VCoCuGa [F-43m]; r²SCAN; electrons per atom (filled shells, V 3d): 4.0; band centre from the valence band top (filled shells, V 3d): -2.17 eV; electrons per atom (filled shells, Co 3d): 7.9; band centre from the valence band top (filled shells, Co 3d): -2.22 eV; electrons per atom (filled shells, Cu 3d): 9.7; band centre from the valence band top (filled shells, Cu 3d): -3.81 eV